DFT results

crystal; space group; system; theory; remark; result
In2SeS; Cm; -; DFT (LDA); -; volume 23.3 Å³/atom
Sb2Te3; #12; -; r2SCAN+rVV10; -; band centre from the valence band top (filled shells, Te 5p) -2.70 eV
O3SiV; #148; temperature: 300; Boltzmann equation in r2SCAN+U; without scattering by spins; "mean lattice thermal conductivity in r2SCAN+U at 300 K 32.4 W/(m K); lattice thermal conductivity in its worst direction at 300 K by the Boltzmann equation in r2SCAN+U 31.30 W/(m K); ratio of the best direction's lattice thermal conductivity to the worst's at 300 K by the Boltzmann equation in r2SCAN+U 1.05"
As6Nb5Ti5; #38; -; DFT-r2SCAN; -; "colour CIELAB (L*) 80; colour CIELAB (a*) 0.00; colour CIELAB (b*) 4; colour CIELAB (C*) 4"